* Ti6GaGe (#187): r2SCAN meta-GGA (remark: −4.58 eV on another face) CO adsorption energy using the regularized-restored SCAN (r²SCAN) functional -3.149 eV